Calculated properties

| Formula | Space group | Case | Theory | Result |
|---|---|---|---|---|
| WBC | P2/m | (1+1) SL | PBEsol+SOC | electronic density of states near the Fermi level (within about 0.4 eV) 0.310 states/eV per atom |
| Zr2WAu | P4/mmm | - | TPSS | electronic density of states near the Fermi level (within about 0.4 eV) 0.817 states/eV per atom |
| YNi4Ge | Cmmm | - | PBEsol | electronic density of states near the Fermi level (within about 0.4 eV) 0.675 states/eV per atom; highest zone-center phonon frequency of the computed cell 321.1 cm⁻¹ |
| HfMn4Al | F-43m | - | r2SCAN | electronic density of states near the Fermi level (within about 0.4 eV) 1.028 states/eV per atom; spin polarization near EF 26.67 % |